## Bi2Sc2K2S (space group I4/mmm, No. 139)
r²SCAN+rVV10 results
potassium 3p occupation number per atom: 6.0
potassium 3p band centre (filled states only, Fermi level at zero): -14.88 eV
scandium 3d occupation number per atom: 1.7
scandium 3d band centre (filled states only, Fermi level at zero): -2.57 eV
bismuth 6s occupation number per atom: 1.8
bismuth 6s band centre (filled states only, Fermi level at zero): -10.28 eV

## SnTl3Na3I8 (space group R-3m, No. 166)
r²SCAN+rVV10 results
thallium 6s occupation number per atom: 2.0
thallium 6s band centre (filled states only, valence band top at zero): -4.08 eV
thallium 6p occupation number per atom: 0.9
tin 5s occupation number per atom: 2.0
tin 5s band centre (filled states only, valence band top at zero): -5.13 eV
tin 5p occupation number per atom: 1.6

## RbNa2MoO4 (space group I-42m)
r²SCAN+U results
rubidium 4p occupation number per atom: 5.9
rubidium 4p band centre (filled states only, valence band top at zero): -11.99 eV
molybdenum 4d occupation number per atom: 3.7
molybdenum 4d band centre (filled states only, valence band top at zero): -5.62 eV
oxygen 2p occupation number per atom: 5.0
oxygen 2p band centre (filled states only, valence band top at zero): -4.52 eV

## InCs3I4 (space group Cmmm, No. 65)
r²SCAN+rVV10 results
cesium 5p occupation number per atom: 6.0
cesium 5p band centre (filled states only, valence band top at zero): -7.66 eV
indium 5s occupation number per atom: 2.0
indium 5s band centre (filled states only, valence band top at zero): -2.46 eV
indium 5p occupation number per atom: 0.9
iodine 5p occupation number per atom: 5.6

## Ga4Pd2RhLa (space group R-3m, No. 166)
DFT (r2SCAN) results
palladium 4d occupation number per atom: 9.2
palladium 4d band centre (filled states only, Fermi level at zero): -3.72 eV
gallium 4s occupation number per atom: 1.1
gallium 4s band centre (filled states only, Fermi level at zero): -6.90 eV
gallium 4p occupation number per atom: 2.0
gallium 4p band centre (filled states only, Fermi level at zero): -3.53 eV

## ZnInGaO4 (space group Cmcm)
DFT (r2SCAN) results
zinc 3d occupation number per atom: 9.9
zinc 3d band centre (filled states only, valence band top at zero): -4.63 eV
indium 5s occupation number per atom: 0.5
indium 5s band centre (filled states only, valence band top at zero): -5.24 eV
indium 5p occupation number per atom: 0.7
indium 5p band centre (filled states only, valence band top at zero): -3.62 eV

## WLaN3 (space group P4mm, No. 99)
DFT (r2SCAN) results
lanthanum 5d occupation number per atom: 1.2
lanthanum 5d band centre (filled states only, Fermi level at zero): -3.40 eV
lanthanum 4f occupation number per atom: 0.2
lanthanum 4f band centre (filled states only, Fermi level at zero): -2.13 eV
tungsten 5d occupation number per atom: 3.4
tungsten 5d band centre (filled states only, Fermi level at zero): -4.60 eV

## LaNiCu11 (space group C2/m)
DFT (r2SCAN) results
lanthanum 5d occupation number per atom: 2.5
lanthanum 5d band centre (filled states only, Fermi level at zero): -3.10 eV
lanthanum 4f occupation number per atom: 0.2
lanthanum 4f band centre (filled states only, Fermi level at zero): -2.31 eV
nickel 3d occupation number per atom: 9.0
nickel 3d band centre (filled states only, Fermi level at zero): -1.63 eV